Calculated properties

We ran PBEsol on the La-Ir compound LaIr2 (#227) and found that its unit cell volume (Z = 8) is 445.7 Å³ and its volume per atom is 18.57 Å³. When defect chalcopyrite CdIn2Te4 (#82) is calculated with r2SCAN, the unit cell volume (14 atoms) is 509.0 Å³. When the nickel thorium nitride NiTh4N4 (#139) is calculated with r2SCAN, the unit cell volume (18 atoms) is 299.9 Å³. We ran r2SCAN on Y3V4Ni2 (Fddd) and found that its unit cell volume (72 atoms) is 1324 Å³. We ran PBEsol on Mo2GaC MAX phase and found that its unit cell volume (8 atoms) is 104.1 Å³. We ran LDA on cubic antiperovskite MgCNi3 and found that its unit cell volume (Z = 1) is 52.03 Å³. We ran MACE-MPA-0 (machine-learned potential) on IrCo3Ni (Imm2) and found that its unit cell volume (10 atoms) is 118.6 Å³. When Sc3Sb2S (#164) is calculated with OFR2, the unit cell volume is 132.8 Å³ and the number of atoms in the cell is 6. We ran r2SCAN on NbVPd (P-1) and found that its unit cell volume (Z = 2) is 91.92 Å³. When the hafnium boride Hf3B4 (#71) is calculated with PBEsol, the unit cell volume (Z = 2) is 159.6 Å³. We ran rSCAN on the hafnium tantalum niobium carbide HfTa4NbC6 (#156) and found that its unit cell volume is 135.6 Å³ and its number of atoms in the cell is 12. When the Ru-Pd-Cu-Ga compound RuPdCuGa (#47) is calculated with TPSS, the unit cell volume (4 atoms) is 53.62 Å³. We ran HSE06 on Ba3Si6O12N2 (#147) and found that its unit cell volume (23 atoms) is 320.2 Å³. We ran r2SCAN on the molybdenum nitride MoN (#194) and found that its unit cell volume (8 atoms) is 80.72 Å³ and its volume per atom is 10.09 Å³. We ran PBE+D3(BJ) on Sr3Ga2O5Cl2 (#139) and found that its unit cell volume is 369.0 Å³ and its number of formula units Z is 2. When the Mg-Mo-Rh compound Mg7Mo5Rh8 (#123) is calculated with r2SCAN, the unit cell volume (20 atoms) is 300.2 Å³ and the volume per atom is 15.01 Å³. We ran PBEsol on SrPbGe2O6 (#123) and found that its unit cell volume is 111.9 Å³ and its number of atoms in the cell is 10. We ran HSE06 on BaCo2F6 (Fm-3m) and found that its unit cell volume (36 atoms) is 535.3 Å³ and its volume per atom is 14.87 Å³. We ran PBE on the cesium copper fluoride Cs2CuF6 (#225) and found that its unit cell volume is 758.6 Å³ and its number of formula units Z is 4. We ran PBE on the indium scandium aluminum nitride InScAl2N4 (#6) and found that its unit cell volume is 103.3 Å³ and its number of atoms in the cell is 8. When Sn3Si3N8 (C2) is calculated with r2SCAN, the unit cell volume (28 atoms) is 338.6 Å³. We ran r2SCAN on V4CrRh (P2/m) and found that its unit cell volume is 77.43 Å³ and its number of atoms in the cell is 6. We ran PBE on the molybdenum carbide MoC (#216) and found that its unit cell volume (8 atoms) is 103.0 Å³. When half-Heusler NaZnSb (F-43m) is calculated with HSE06, the unit cell volume is 281.3 Å³ and the number of formula units Z is 4.